With G0W0 from r2SCAN, we obtain for perovskite SrHfS3 (Pnma) (start: r²SCAN) a minimum direct G0W0 band gap (r2SCAN starting point) of 1.92 eV and a minimum direct gap minus fundamental gap from G0W0 on top of r2SCAN of 0.00 eV. With G0W0 from r2SCAN, we obtain for scheelite-type HfSiO4 (I41/a) (start: r²SCAN) a minimum direct G0W0 band gap (r2SCAN starting point) of 7.71 eV and a minimum direct gap minus fundamental gap from G0W0 on top of r2SCAN of 0.16 eV.